crystal; symmetry; case; functional; remark; result
RhMgTe; F4̄3m; spin-orbit: if heavy; Ziman's formula (on r2SCAN's electron-phonon coupling, with PBEsol's spin-orbit correction); -; d ln ρe-ph/dT at T = 300 K (r2SCAN, SOC-corrected where applicable) 0.351 % per K
VBa₂O₄; I4/mmm; (100) facet, VBa2O4-terminated, with VBa2O4 beneath; r2SCAN+U; -; "occupied surface-state level above the bulk VBM 0.67 eV; unoccupied surface-state depth (Ec − Ess) 0.16 eV; directionally averaged tensile surface stress 0.7 N/m"
Ag₃O₂; R3̄m; -; AM05; -; "density of states N(E) averaged over approximately EF ± 0.4 eV 0.556 states/eV per atom; Γ-point frequency of the computational cell's topmost phonon branch 528.7 cm-1"
MnSi2; P6422; -; revTPSS; -; "density of states N(E) averaged over approximately EF ± 0.2 eV 0.323 states/eV per atom; spin polarisation near the Fermi level 99.06 %; maximum spin magnetic moment on a single atom 1.095 μ_B"
BiYNa₂O₄; P2/m; -; PBEsol; -; "lattice constant a 5.907 Å; b 3.435 Å; length of lattice vector c 5.993 Å; density ρ 5.912 g/cm^3; nearest-neighbor distance averaged over all atoms 2.358 Å; conventional unit-cell parameter β 109.6 °"
HgOHF; P2₁2₁2₁; -; r2SCAN; -; "DOS effective mass md* of the conduction band 0.59 m₀; effective density of states in the conduction band at 300 K 1.1e+19 cm⁻³; energy separation to the next conduction band 2.80 eV; mh* 2.1 m₀; hole DOS mass mdh 4.0 m₀; VB effective density of states at 300 K 2e+20 cm⁻³"
Rb2K3OsO6; C2/m; -; r2SCAN; -; "E_above_hull 12 meV per atom; cohesive energy (E_coh) 3.94 eV/atom; density ρ 4.48 g/cm^3; ΔEf with SOC -1.510 eV/atom"
ZrIn₃F₇; P1; -; r2SCAN+rVV10; -; "In-projected mean phonon frequency 73 cm-1; Zr-projected mean phonon frequency 224 cm-1; F-projected mean phonon frequency 235 cm-1"
C20H12B2Br2; P21/c; -; HSE06; -; calculated band-gap energy 2.59 eV
brownmillerite Co₂Sr₂O₅; Ima2; -; r2SCAN+U; -; calculated band-gap energy 0.00 eV
BiFe₂Sc₆; Immm; -; r2SCAN+SOC; -; spin magnetisation 0.08 T
SnZnY₂; P2₁/m; (001) facet, thickness t = 7.9 Å; HSE06; doubtful: it includes the strain energy of another functional's geometry; specific surface energy 1.32 J/m2